Simulation summary

[r2SCAN+D4] α-KHF2 (space group #140): unit cell volume = 210.1 Å³, number of atoms in the cell = 16
[r2SCAN+rVV10] CdZnSe2 (space group Pmn21): unit cell volume = 201.9 Å³, number of atoms in the cell = 8
[rSCAN] TiBiSe2 (space group #187): unit cell volume (Z = 1) = 98.64 Å³, volume per atom = 24.66 Å³
[MACE-MPA-0 (machine-learned potential)] Cu2TlAlSe4 (space group #39): unit cell volume (Z = 4) = 782.4 Å³, volume per atom = 24.45 Å³
[PET-OMat-S (machine-learned potential)] CdS (space group #156): unit cell volume = 418.4 Å³, number of formula units Z = 8
[r2SCAN+rVV10] Al5PAsSb3 (space group #160): unit cell volume (hexagonal axes) = 780.0 Å³, number of formula units Z = 3
[DFT (PBEsol)] GaIn3N4 (space group #44): unit cell volume (16 atoms) = 221.9 Å³
[r2SCAN meta-GGA] TiTa4W5 (space group #123): unit cell volume = 166.7 Å³, number of atoms in the cell = 10
[r2SCAN meta-GGA] Cs2Fe2I5Br (space group Cm): unit cell volume = 863.5 Å³, number of atoms in the cell = 20
[HSEsol] LiBaSb (space group #194): unit cell volume (Z = 2) = 185.5 Å³
[DFT (PBEsol)] TiAl2 (space group Cmmm): unit cell volume (Z = 4) = 186.8 Å³
[PET-OMat-S (machine-learned potential)] CuPt-ordered In2PAs (space group R3m): unit cell volume (hexagonal axes) = 336.3 Å³, number of formula units Z = 3
[DFT (PBEsol)] TiWCo4 (space group #51): unit cell volume (12 atoms) = 140.0 Å³
[PET-MAD-S 1.6 (machine-learned potential)] GeGa2Te4 (space group #82): unit cell volume = 477.7 Å³, number of atoms in the cell = 14
[DFT (PBEsol)] InAl4Sb5 (space group #160): unit cell volume (hexagonal axes) = 910.2 Å³, number of formula units Z = 3, volume per atom = 30.34 Å³
[DFT (PBE)] Sn2Se3S (space group #166): unit cell volume (hexagonal axes, 36 atoms) = 980.7 Å³, volume per atom = 27.24 Å³